Computed values

Zr-Cu-Ga compound Zr₂CuGa₂ in C2/m by DFT-r2SCAN → (ρλ)_max (worst transport axis) 25.4 ×10⁻¹⁶ Ω m²
ordered GaSb₀.₂₅As₀.₇₅(100) surface in P4̄3m, outermost layer half a plane of SbAs, subsurface 2 Ga, from the bulk band edges by r2SCAN+rVV10 → E_vac − E_VBM 5.0 eV
NbOF3 in Cmcm, interstitial H by DD-RSH-CAM → (+1/0) level relative to the valence band maximum 5.84 eV, (+1/0) level's depth below the conduction band minimum 0.01 eV
6H-SiC(0001̄) with a ScNi₂ overlayer by r2SCAN with HSE06 band edges (remark: this method failed its lab check) → Schottky barrier Φn 0.88 eV, Schottky barrier Φp 2.03 eV
Sr₃Ga₃SbSi₂O₁₄ in P321 by DFT-r2SCAN → electron effective mass in the ab plane 0.46 mₑ, electron mass parallel to the c-axis 0.45 mₑ
Ca₆HfSe₇S in I4mm by MACE-MPA-0 (machine-learned potential) → VRH shear modulus G 28.61 GPa, modulus of elasticity (Hill average) 70.31 GPa, maximum phonon frequency at Γ (simulation cell) 250.4 cm⁻¹, formation energy referenced to the Fm3̄m phases of Ca₆HfS₈ and Ca₆HfSe₈ 0.649 meV atom⁻¹, Poisson's ratio (Hill) 0.229, longitudinal wave velocity of the polycrystalline aggregate 4.481 km s⁻¹
Cs3Pb2MgBr9 in P-3m1 by r2SCAN+SOC → energy separation of the spin-split valence bands 0.00 meV, spin-splitting coefficient αVB 0.00 eV Å, conduction band spin-splitting energy 0.00 meV, CB spin-splitting coefficient α 0.00 eV Å
molybdenum ruthenium boride (Mo₂RuB₂) in Pnnm, Ru 3d level, reference: ruthenium, in space group 194 by DFT-r2SCAN → Fermi-referenced EB 280.03 eV, core-level shift 0.03 eV, initial-state shift 0.03 eV, final-state relaxation component of ΔBE 0.00 eV
La-Y-Li-Ag compound La₂Y₄Li₅Ag in I4/mmm by DFT-PBEsol → atomic volume 25 Å^3/atom
sodium yttrium plutonium selenide (Na₄Y₃PuSe₈) in R3̄m by r2SCAN+rVV10 → closest Y–Se contact distance 2.87 angstrom, closest Pu–Se contact distance 2.91 angstrom, closest Na–Se contact distance 2.98 angstrom
bixbyite diindium trioxide in Ia3̄, Ti_In-C_O associate by DFT-r2SCAN → (+2/+1) level relative to the valence band maximum 1.66 eV
Sc₃₂GeSb₃₁ in Im3̄m by DFT-r2SCAN → ρ_calc 5.81 g/cm3, energy above the convex hull of competing phases 454 meV atom⁻¹, cohesive energy (E_coh) 3.97 eV/atom, electronic DOS g(EF) 0.77 per eV per atom